## Ga2Ru3V in P4/mmm
r2SCAN results
average interband dielectric loss factor ε″ over the 800–2500 nm band: 21